Computed values

ordered V5Ge1.5Si1.5 (P-62m) was studied in GGA-PBEsol, where its volume of the conventional unit cell (16 atoms) equals 212.2 Å³.